Simulation summary

formula, space group, system, method, remark, result
LiZrSe2, P63/mmc, (11-28) surface, r²SCAN, -, surface energy γ 0.77 J m-2
Hf5IrZn4, P4/mmm, -, r²SCAN, -, DOS at the Fermi level 0.34 per eV per atom
LaRe4GeSi, Amm2, -, r²SCAN, -, ε′(633 nm) 14; imaginary part of the dielectric function at 633 nm 13
HfZr2Ge2(111) surface, P4/mbm, -, r2SCAN+rVV10, -, surface energy γ 2.16 J m-2
SmYO2(O2), Cm, -, r2SCAN shifted to the HSE06 gap, 4f levels left out, optical absorption edge at 1 μm⁻¹ (direct transitions only) 5.84 eV; calculated absorption onset energy minus bandgap 0.30 eV; optical absorption edge at 10 μm⁻¹ (direct transitions only) 5.92 eV; α at 589 nm (direct transitions only) 0.00 per μm; ideal solar cell efficiency for a 0.5 μm thick absorber with direct absorption only 0.0 %
CsTlHfF6, P312, -, r²SCAN, -, electric field gradient (EFG) V_zz at hafnium nuclei 6.66 ×10²¹ V/m²; Hf-site field-gradient asymmetry parameter 0.00; Hf NQCC (absolute value) 543 MHz; highest zero-field quadrupole resonance frequency of the Hf nuclei 116 MHz; electric field gradient (EFG) V_zz at fluorine nuclei 2.60 ×10²¹ V/m²; F-site field-gradient asymmetry parameter 0.49
PdAuF4, C2/c, -, r²SCAN, -, plasma energy 1.18 eV; √⟨v_F²⟩ 1.68 ×10⁵ m/s; figure of merit ρ_0λ 74.1 ×10⁻¹⁶ Ω m²; minimum unscreened plasma frequency 0.13 eV; Drude plasma energy (maximum over directions) 1.80 eV; ρλ product along the best axis 34.5 ×10⁻¹⁶ Ω m²
Cs3LiU2S6, C2/m, -, r2SCAN+rVV10, -, calculated E_g (with SOC) 0.12 eV